Q: What does r2SCAN+rVV10 give for La10C4I15 (P-1)?
A: The unit cell volume (Z = 1) is 1032 Å³ and the volume per atom is 35.58 Å³.

Task: estimate the r²SCAN result for YAlSeO6 (P312).
Answer: volume of the unit cell (9 atoms) 99.45 Å³

Q: What does PET-MAD-S 1.6 (machine-learned potential) give for SiGe (No. 187)?
A: The cell volume V is 85.54 Å³ and the number of formula units Z is 2.

Q: What does r²SCAN give for La$_{12}$Cr$_5$C$_{15}$ (No. 189)?
A: The volume of the conventional unit cell (32 atoms) is 570.2 Å³.

Q: What does PET-OMat-S (machine-learned potential) give for MnFe4Co15 (P4/mmm)?
A: The conventional cell volume (Z = 1) is 220.6 Å³ and the volume per atom is 11.03 Å³.

Task: estimate the HSE06+D3 result for TiSeHI (No. 8).
Answer: volume of the unit cell (8 atoms) 146.5 Å³

Q: What does r²SCAN give for Cs$_2$CuAuSe$_6$ (No. 5)?
A: The cell volume (20 atoms) is 629.0 Å³.

Q: What does r2SCAN+rVV10 give for zinc-blende CdSe (No. 216)?
A: The volume of the conventional unit cell is 227.2 Å³ and the number of atoms in the cell is 8.

Q: What does r2SCAN+rVV10 give for Mn7As3 (C2)?
A: The conventional cell volume is 656.8 Å³, the number of formula units Z is 4 and the volume per atom is 16.42 Å³.

Task: estimate the TM result for Cr$_2$GaC MAX phase.
Answer: volume of the conventional unit cell (8 atoms) 86.30 Å³

Q: What does r²SCAN give for Sc2AlGe2 (Immm)?
A: The conventional cell volume is 184.6 Å³, the number of atoms in the cell is 10 and the volume per atom is 18.46 Å³.

Q: What does r²SCAN give for Ta8Si3C (P-3m1)?
A: The unit cell volume is 200.0 Å³ and the number of formula units Z is 1.

Q: What does HSE give for Lu$_5$Al$_3$O$_{12}$ (No. 230)?
A: The unit cell volume is 1920 Å³, the number of formula units Z is 8 and the volume per atom is 12.00 Å³.

Q: What does HISS give for HfTe (No. 62)?
A: The conventional cell volume is 188.7 Å³ and the number of atoms in the cell is 8.

Task: estimate the MACE-MPA-0 (machine-learned potential) result for HfRu3Nb2N6 (P3m1) (remark: doubtful: it relaxed to a cell whose proportions differ from the given one's by over 8%).
Answer: unit cell volume (12 atoms) 137.7 Å³

Task: estimate the r²SCAN result for IrAsS (No. 29).
Answer: unit cell volume 196.2 Å³, number of atoms in the cell 12 and volume per atom 16.35 Å³

Q: What does GGA-PBEsol give for Cd3Zn3SSe5 (Cm)?
A: The unit cell volume is 588.5 Å³, the number of atoms in the cell is 24 and the volume per atom is 24.52 Å³.

Q: What does r²SCAN give for KTlUO$_4$ (No. 107)?
A: The unit-cell volume is 255.9 Å³, the number of formula units Z is 2 and the volume per atom is 18.28 Å³.

Q: What does PBEsol+D3(BJ) give for KZnAs (P-6m2)?
A: The unit-cell volume is 73.53 Å³ and the number of formula units Z is 1.

Task: estimate the r2SCAN-L result for TiAl (Pnma).
Answer: cell volume (Z = 4) 127.3 Å³ and volume per atom 15.91 Å³

Task: estimate the GGA-PBEsol result for BaSrFe$_4$P$_3$Br$_3$ (No. 38).
Answer: volume of the conventional unit cell (24 atoms) 510.3 Å³

Task: estimate the MS-B86bl result for Ga$_2$Al$_2$P$_3$Sb (No. 160).
Answer: volume of the unit cell (hexagonal axes) 548.3 Å³ and number of formula units Z 3

Q: What does MACE-MPA-0 (machine-learned potential) give for Ti$_7$Pb$_4$ (No. 166)?
A: The cell volume (hexagonal axes, 33 atoms) is 657.4 Å³ and the volume per atom is 19.92 Å³.

Q: What does r²SCAN give for HfTi$_7$ (No. 229)?
A: The cell volume V is 293.0 Å³ and the number of formula units Z is 2.